First-principles data

formula & symmetry & functional & remark & total magnetic moment [μB/formula unit] \\
\hline
HgCdSbCl & Pmma & r²SCAN+rVV10 & - & 0.00 \\
Lu2CrAlO6 & P4/mmm & r2SCAN & not the ground state & 3.0 \\
CaZnOS & P63mc & HSE06 & - & 0.00 \\
Cs3SbSe3 & P213 & r²SCAN+rVV10 & - & 0.00 \\
(Se4S4)(Cl2)4 & I4 & r²SCAN+D4 & - & 0.00 \\
Ag2Fe2ZrO5 & P-1 & r²SCAN+U & - & 0.11 \\
Ba2PaBi3 & C2/m & r2SCAN & - & 0.00 \\
Ba2CrNbO6 & Fm-3m & rSCAN & not the ground state & 3.0 \\
FeRh2Se4 & C2/m & r2SCAN & - & 0.00 \\
In2AlN3 & P63mc & r2SCAN & - & 0.00 \\
NaSr2Cu2I2 & P-6m2 & r2SCAN & - & 0.00 \\
La16CuIr7O48 & P-1 & r²SCANh & the magnetic order is undecided & 6.00 \\
La2Mn2O3Se2 & I4/mmm & WC & not the ground state & 8.78 \\
Ca2P2Se6 & R-3 & HSE06 & - & 0.00 \\
K3Na2Au3Hf4O12 & C2/m & r2SCAN & - & 0.00 \\
CoPd4Al5 & P4/mmm & PBEsol+SOC & - & 0.63 \\